{"formula": "CoRuSi2", "sg": "P21", "xc": "GGA-PBEsol", "volume of the conventional unit cell [Å³]": 95.56, "number of formula units Z": 2}
{"formula": "InMn2Ge", "sg": "I4mm", "xc": "r²SCAN", "unit cell volume [Å³]": 143.4, "number of atoms in the cell": 8}